DFT results

| formula | space group | functional | Pd quadrupolar coupling magnitude [MHz] | Pd NQR frequency ν_NQR (highest line) [MHz] |
|---|---|---|---|---|
| LaPdGa3 | I4mm, #107 | DFT (r2SCAN) | 15.7 | 4.70 |